First-principles data

Compound  Symmetry  Functional  Result
Bi5Al2O12  #12  r²SCAN  mean Bader basin volume (Bi) 16.2 Å³; mean Bader basin volume (Al) 3.3 Å³; mean Bader basin volume (O) 13.6 Å³
C6H9ClCuN2O4  #2  r2SCAN+rVV10  mean Bader basin volume (N) 13.0 Å³; mean Bader basin volume (H) 3.8 Å³; mean Bader basin volume (Cu) 10.9 Å³; mean Bader basin volume (C) 8.0 Å³; mean Bader basin volume (O) 16.6 Å³; mean Bader basin volume (Cl) 28.1 Å³